First-principles data

1. hexagonal SiSn in P63mc: r²SCAN volume of the unit cell 326.6 Å³, number of formula units Z 6
2. cubic SnSe2O6 in Pa-3: MACE-MPA-0 (machine-learned potential) volume of the unit cell 591.0 Å³, number of formula units Z 4
3. Tl3Pb in P63/mmc: PBEsol volume of the unit cell (8 atoms) 229.1 Å³
4. Cd6S4TeSe in Cm: r2SCAN-L volume of the unit cell 663.4 Å³, number of formula units Z 2
5. tetragonal Mg2BaSb2 in I4/mmm: r²SCAN volume of the unit cell 309.7 Å³, number of atoms in the cell 10
6. orthorhombic In4PdCa in Cmcm: r²SCAN volume of the unit cell 566.9 Å³, number of atoms in the cell 24
7. β-MoGe2: PBEsol volume of the unit cell (Z = 2) 89.13 Å³, volume per atom 14.86 Å³
8. YbZnSn in P63mc: r2SCAN+rVV10 volume of the unit cell 133.9 Å³, number of atoms in the cell 6, volume per atom 22.31 Å³
9. monoclinic Sn16In31PdSe16 in P2: r2SCAN+rVV10 volume of the unit cell (Z = 1) 2055 Å³, volume per atom 32.11 Å³
10. rhombohedral Zn2NiB2F14 in R-3: r2SCAN+rVV10 volume of the unit cell (hexagonal axes) 635.6 Å³, number of formula units Z 3
11. cubic Cu3PO4 in P-43m: vdW-DF2 volume of the unit cell (Z = 1) 100.7 Å³, volume per atom 12.59 Å³
12. orthorhombic CaSrNaSiO4F in Ima2: r²SCAN volume of the unit cell 441.4 Å³, number of formula units Z 4